According to r2SCAN+rVV10 with HSE06 band edges, magnesium substituting for lanthanum (Mg_La) in SrLaSbTe (R3m) (growth conditions most conducive to defect formation) has a formation energy with Fermi level in mid gap of 1.04 eV.
According to MACE-MPA-0 (machine-learned potential), Au2ScF5 (Immm) (at 6 GPa) has a volume of 14.2 Å³/atom.
According to r2SCAN with HSE06 band edges, a sulfur-on-zinc antisite (S_Zn) in 6H-zinc sulfide (Wyckoff 2a (0, 0, 0), at the chemical potential limit that most favors the defect) has a formation energy with Fermi level in mid gap of 2.35 eV.
According to r2SCAN, Ni5RuGa6 (Cmmm) has a states at the Fermi level per eV per atom of its element (Ni 3d) of 0.53, a states at the Fermi level per eV per atom of its element (Ru 4d) of 0.84, a states at the Fermi level per eV per atom of its element (Ga 4s) of 0.038 and a states at the Fermi level per eV per atom of its element (Ga 4p) of 0.21.